Task: estimate the r²SCAN result for IrGdSi (space group Pnma).
Answer: (ρλ)_max (worst transport axis) 33.8 ×10⁻¹⁶ Ω m² and current spin polarization 26 %

Task: estimate the r²SCAN result for Bi$_{3}$Sc$_{5}$ (space group Pnma).
Answer: mean atoms-in-molecules (AIM) basin volume for Sc 14.7 Å^3 and mean atoms-in-molecules (AIM) basin volume for Bi 40.8 Å^3